[HSE06 hybrid DFT] diamond-cubic Ge, complex formed by H at an interstitial site and Si at a substitutional site: transition level above valence band (+1/-1) = 0.29 eV, transition level below conduction band (+1/-1) = 0.46 eV
[DD-RSH-CAM] ZnInAsTe [R3m, no. 160], Te vacancy (remark: further charges may be stable): transition level above valence band (+2/0) = 0.77 eV, transition level below conduction band (+2/0) = 0.44 eV
[r2SCAN meta-GGA] monoclinic ZrO2 [P21/c], La on Zr's site next to Ti on Zr's site: transition level above valence band (0/-1) = 0.41 eV, transition level above valence band (-1/-2) = 3.68 eV
[HSE06 hybrid DFT] hexagonal GaN, complex formed by a Li substitutional on Ga and a Li substitutional on Ga (remark: the host may rearrange around Li_Ga–Li_Ga(-1)): transition level above valence band (-1/-3) = 1.58 eV, transition level below conduction band (-1/-3) = 1.62 eV
[r2SCAN with HSE06 band edges] Ge7Si25 [P1, no. 1], Si vacancy, Wyckoff site 1a, x = 0.87, y = 0.88, z = 0.13 (remark: further charges may be stable): transition level above valence band (-1/-2) = 0.89 eV, transition level below conduction band (-1/-2) = 0.18 eV
[r2SCAN with HSE06 band edges] columbite-type MgNb2O6, Mg self-interstitial: transition level above valence band (+2/+1) = 4.17 eV, transition level below conduction band (+2/+1) = 1.03 eV
[r2SCAN+rVV10 with HSE06 band edges] AgVO3·H2O [Pnma, no. 62], H vacancy (remark: further charges may be stable): transition level above valence band (0/-1) = 1.30 eV, transition level below conduction band (0/-1) = 2.03 eV
[r2SCAN with HSE06 band edges] Sr2Zr7O16 [R-3, no. 148], Sr vacancy (remark: further charges may be stable): transition level above valence band (+1/-2) = 1.28 eV, transition level below conduction band (+1/-2) = 4.39 eV